Computed values

SnAu4Sr2Si3 (P-4m2, tetragonal) by r²SCAN → colour CIELAB (L*) 73, colour CIELAB (a*) 5, colour CIELAB (b*) 0.00, colour CIELAB (C*) 5
HfTlS2F (P2_1/m, monoclinic) by r²SCAN → volume 23.7 Å³/atom
Sn2CaO4 (Imma, orthorhombic) by r²SCAN → electron Frohlich coupling 1.80, electron polaron binding 98 meV, electron polaron mass 0.81 m_e, hole Frohlich coupling 2.11, hole polaron binding 119 meV, hole polaron mass 1.3 m_e
RuMo2Nb3 (Cmmm, orthorhombic) by r²SCAN, from the optical spectrum → plasma energy of the free electrons 5.31 eV